Y4N3F (space group Cmmm) by r²SCAN -> Bader volume averaged over Y sites 14.0 Å3, Bader volume averaged over N sites 16.3 Å3, Bader volume averaged over F sites 12.5 Å3
ZnNiP4O12 (space group C2/c), (100) surface, ending in O over O and O, from the bulk band edges by r²SCAN+U -> surface EA 4.26 eV
MnV5O12 (space group C2) by r²SCAN -> ΔHf -2.52 eV per atom
Bi contact to GaP (110) by r²SCAN with HSE06 band edges (remark: this method failed a lab check: a barrier's change between two contacts on one III–V crystal; this method failed a lab check: a barrier's change between two nitrides or other such compounds on Si or Ge) -> n-SBH 1.39 eV, p-SBH 0.85 eV
SrMgGaGe2 (space group I-4m2) by r²SCAN -> Mg quadrupolar coupling magnitude 2.28 MHz, highest-frequency Mg NQR line 0.685 MHz, principal EFG component Vzz at the Ga site 1.83 ×10²¹ V/m², Ga quadrupolar asymmetry parameter ηQ 0.00, Ga quadrupolar coupling magnitude 7.55 MHz, highest-frequency Ga NQR line 3.77 MHz
Fe2 La1 O6 Sn1 (space group P1) by r²SCAN+U -> mean on-site force constant Φii of La 185 N/m, mean on-site force constant Φii of Fe 200 N/m, mean on-site force constant Φii of Sn 384 N/m, mean on-site force constant Φii of O 177 N/m
Ag2 Ba1 F8 Si1 (space group P2/m) by r²SCAN -> ΔHf -2.85 eV per atom
K1 Mn2 O4 (space group P-1) by r²SCAN+U -> second-order elastic constant C44 20.5 GPa, second-order elastic constant C55 24.6 GPa, second-order elastic constant C66 84.2 GPa, second-order elastic constant C14 3.0 GPa, second-order elastic constant C15 3.8 GPa, second-order elastic constant C16 13.0 GPa
C10H12As2O8S2 (space group P-1) by DFT-LDA (remark: doubtful) -> harmonic mean of the directional hole effective masses 2.260 m_e
Lu2 O4 (space group C2/m), H in an interstitial position (H_i), chemical potentials set by the host's decomposition products by r²SCAN with HSE06 band edges -> ΔEf(q = +1) with the Fermi energy at the VBM -0.06 eV, ΔEf(q = 0) with the Fermi energy at the VBM 2.35 eV, ΔEf(q = -1) with the Fermi energy at the VBM 4.51 eV
Rh1 Sn2 Sr1 (space group Cmcm) by r²SCAN -> minimum Rh–Sn interatomic distance 2.57 angstrom, minimum Sr–Sn interatomic distance 3.51 angstrom
Fe1 Ga1 Ni1 (space group P3m1) by r²SCAN -> iron 3d density of states at the Fermi energy per eV per iron atom 0.48, nickel 3d density of states at the Fermi energy per eV per nickel atom 0.62, gallium 4s density of states at the Fermi energy per eV per gallium atom 0.044, gallium 4p density of states at the Fermi energy per eV per gallium atom 0.22